Compound, Symmetry, Functional, Cell volume V [Å³], Number of formula units Z, Volume per atom [Å³]
monoclinic MnCd2Te3, Cm, PBEsol, 386.7, 2, 32.22